| compound | symmetry | theory | remark | ΔH$_{mix}$ relative to TeO$_2$ (P41212) and SeO$_2$ (P41212) [meV atom⁻¹] |
|---|---|---|---|---|
| TeSeO4 | C2221 | AM05 | doubtful: it includes the strain energy of another functional's geometry | 11.29 |